Calculated properties

tetragonal SnCdSe2 (P4/mmm, No. 123) by MS2 -> average volume per atom 24.5 Å³/atom
orthorhombic ZnSr2P2 (Ibam, No. 72) by r2SCAN+rVV10 -> effective electron mass in the b direction 0.37 mₑ, m_e* along c 0.85 mₑ, electron effective mass along a 1.5 mₑ